{"formula": "Sn2Ge5C", "sg": "#1", "xc": "LDA", "conventional cell volume (Z = 1) [Å³]": 175.2, "volume per atom [Å³]": 21.90}
{"formula": "Ca5Sb2Te2", "sg": "C2/m", "xc": "r2SCAN", "volume of the conventional unit cell (Z = 2) [Å³]": 663.3}